Calculated properties

According to r2SCAN+rVV10, VMgLiO₄ [Cmcm] has a volume of the unit cell of 296.5 Å³, a number of formula units Z of 4 and a volume per atom of 10.59 Å³.
At the PET-MAD-S 1.6 (machine-learned potential) level, Ta2Ti2C3 [R3m] shows a volume of the unit cell (hexagonal axes, 21 atoms) of 250.6 Å³.
At the r2SCAN+U level, Mn₂O₃ [Immm] shows a volume of the unit cell (10 atoms) of 106.4 Å³.
At the PET-MAD-S 1.6 (machine-learned potential) level, Sc5HfAg4 [P4/mmm] shows a volume of the unit cell of 206.9 Å³, a number of atoms in the cell of 10 and a volume per atom of 20.69 Å³.
At the HISS level, AlGaPd [F4̄3m] shows a volume of the unit cell of 204.8 Å³ and a number of atoms in the cell of 12.
At the r2SCAN+D4 level, CsRbLa2O4 [P-6m2] shows a volume of the unit cell of 162.4 Å³, a number of formula units Z of 1 and a volume per atom of 20.30 Å³.
At the PBEsol level, B1 InAs shows a volume of the unit cell (8 atoms) of 180.8 Å³.
At the rev-vdW-DF2 level, Nb2Mo2SSe7 [P3m1] shows a volume of the unit cell of 250.9 Å³ and a number of atoms in the cell of 12.
At the r2SCAN level, Zr4BN [Imma] shows a volume of the unit cell (Z = 4) of 423.1 Å³.
According to r2SCAN, Y3Mn5O12 [Pm] has a volume of the unit cell of 236.2 Å³ and a number of atoms in the cell of 20.
At the PBE level, Al₂ScLaO₆ [P4/mmm] shows a volume of the unit cell of 103.8 Å³ and a number of atoms in the cell of 10.
At the r2SCAN+U level, AlCu₂Ba₂F₁₁ [P3₂] shows a volume of the unit cell (Z = 3) of 649.9 Å³ and a volume per atom of 13.54 Å³.
According to r2SCAN, Zn2SiSe4 [I-4] has a volume of the unit cell (Z = 2) of 326.1 Å³.
According to r2SCAN, CaGe2O5 [Pbam] has a volume of the unit cell (Z = 4) of 349.2 Å³.
According to vdW-DF, SnCd₂MgO₄ [Imm2] (remark: doubtful: it relaxed to a cell whose proportions differ from the given one's by over 8%) has a volume of the unit cell of 306.6 Å³ and a number of atoms in the cell of 16.
According to PBEsol, Pt₂CoFe [Cm] has a volume of the unit cell (Z = 2) of 105.6 Å³.
According to r2SCAN, ZnAl7 [Fm-3m] has a volume of the unit cell (Z = 4) of 504.0 Å³.
According to PBEsol, RbGeAs [P3m1] has a volume of the unit cell (Z = 1) of 85.18 Å³.
At the HSE12s level, Al₃PdHf₂ [R3̄m] shows a volume of the unit cell (hexagonal axes, Z = 3) of 305.9 Å³ and a volume per atom of 16.99 Å³.
At the r2SCAN level, Pd₂Ba₂Ge [Fdd2] shows a volume of the unit cell of 1051 Å³ and a number of formula units Z of 8.
According to r2SCAN, TiHf₂N₄ [Cmc2₁] has a volume of the unit cell (28 atoms) of 311.1 Å³.
According to r2SCAN, Ga₄InIr₅ [P4/mmm] has a volume of the unit cell (10 atoms) of 144.5 Å³.
At the SevenNet-0 (machine-learned potential) level, ZnCdBe₂Te₄ [P3m1] shows a volume of the unit cell (8 atoms) of 220.3 Å³.
At the r2SCAN level, V2MoO8 [Cmm2] shows a volume of the unit cell (Z = 2) of 289.0 Å³.
According to r2SCAN, Au2SiO3 [Cc] has a volume of the unit cell (Z = 4) of 344.7 Å³ and a volume per atom of 14.36 Å³.
At the SevenNet-0 (machine-learned potential) level, CaF2-type In₂Au shows a volume of the unit cell of 299.4 Å³, a number of atoms in the cell of 12 and a volume per atom of 24.95 Å³.
According to PBEsol, GeSi₃O₈ [C2] has a volume of the unit cell (24 atoms) of 354.6 Å³.
At the r2SCAN level, Ba2PdSi [P21/m] shows a volume of the unit cell of 253.4 Å³, a number of formula units Z of 2 and a volume per atom of 31.67 Å³.
According to r2SCAN, SnTi₂O₆ [Pnnm] has a volume of the unit cell (18 atoms) of 197.5 Å³ and a volume per atom of 10.97 Å³.
According to PBEsol, AlGa₅P₃As₃ [Pmm2] has a volume of the unit cell of 256.6 Å³ and a number of atoms in the cell of 12.
At the r2SCAN level, Al₂LuYO₆ [R3] shows a volume of the unit cell (hexagonal axes) of 334.9 Å³ and a number of atoms in the cell of 30.
According to r2SCAN+SOC, rocksaline WMgN₂ has a volume of the unit cell (Z = 2) of 77.41 Å³.